| Compound | Symmetry | System | Functional | Remark | Result |
|---|---|---|---|---|---|
| amorphous Ge19Sb25Se56 (at.%) | - | - | DFT (r2SCAN) | a learned potential made the glass | zero-frequency dielectric constant 20.286 |
| Ga5Sn | #71 | - | DFT (r2SCAN) | - | principal EFG component V_zz at the Sn site -11.4 ×10²¹ V/m²; asymmetry parameter η of the Sn EFG tensor 0.80 |
| YMg2Ir | #62 | Mössbauer signal from 193Ir nuclei | DFT (r2SCAN) | - | mean isomer shift δ with respect to metallic iridium 1.81 mm/s |
| Ti5AlSb2 | I4/mcm | (110) surface | DFT (r2SCAN) | - | surface energy 1.5 J/m² |